formula; space group; case; theory; absolute RPA energy difference from the rock-salt structure [meV/atom]
LiBr; F-43m, #216; type: rock salt; derived from the RPA on a second structure type (on r2SCAN's orbitals); 4